CaLaFeVO₆ (Pc), neutral calcium-site vacancy (v_Ca), Ca-rich conditions by r²SCAN+U → ΔM_tot 0.0 μB
P21212 Pd7Se4(110) on R3m MoS2(0001) by r²SCAN+rVV10 → shortest interatomic distance across the interface 2.40 Å, interface dipole potential -0.02 eV